Computed values

| formula | symmetry | functional | result |
|---|---|---|---|
| Ir₃BSb | P2₁/m, #11 | r²SCAN+rVV10 | volume of the unit cell 1240 Å³; number of atoms in the cell 80 |
| Cr₄AuGeC₂ | P6̄m2, #187 | SevenNet-0 (machine-learned potential) | unit cell volume 90.49 Å³; number of atoms in the cell 8 |